Simulation summary

With GGA-PBEsol, we obtain for ordered GaAs₀.₆Sb₀.₄ in I4̄m2, #119 a unit cell volume of 498.7 Å³ and a number of atoms in the cell of 20.
Calculations on Co₂Au₅Si in Pbam, #55 with PET-OMat-S (machine-learned potential) yield a unit cell volume of 258.0 Å³ and a number of atoms in the cell of 16.
With MACE-MPA-0 (machine-learned potential), we obtain for Ti₄C₃N in R3̄m, #166 a unit cell volume (hexagonal axes, Z = 3) of 240.9 Å³.
Calculations on HfTaCu in P4/mmm, #123 with r2SCAN meta-GGA yield a unit cell volume of 104.0 Å³ and a number of formula units Z of 2.
Calculations on Ba₄Fe₃Cr(SO₄)₈ in P1̄, #2 with r²SCAN+U yield a unit cell volume (Z = 1) of 659.0 Å³.
Calculations on RuIr in P4/nmm, #129 with GGA-PBEsol yield a unit cell volume (Z = 2) of 54.79 Å³.
Calculations on KNO₃ in R3m, #160 with optB86b-vdW (remark: doubtful: it relaxed to a cell whose proportions differ from the given one's by over 8%) yield a unit cell volume (hexagonal axes) of 219.7 Å³, a number of formula units Z of 3 and a volume per atom of 14.64 Å³.
With r2SCAN meta-GGA, we obtain for La6FeSn2 in Fm-3m a unit cell volume of 1111 Å³ and a number of formula units Z of 4.
Calculations on Ba₂Fe₃O₇ in I4̄, #82 with r2SCAN meta-GGA yield a unit cell volume (Z = 4) of 919.7 Å³.
Calculations on YZnPSe in R3̄m, #166 with rev-vdW-DF2 yield a unit cell volume (hexagonal axes) of 552.4 Å³, a number of atoms in the cell of 24 and a volume per atom of 23.02 Å³.
With GGA-PBE, we obtain for Na₃Tl₂Te in P3̄m1, #164 a unit cell volume of 182.2 Å³ and a number of formula units Z of 1.
With PBE+U, we obtain for La₂YCu₃O₆ in C2/m, #12 a unit cell volume of 422.0 Å³ and a number of atoms in the cell of 24.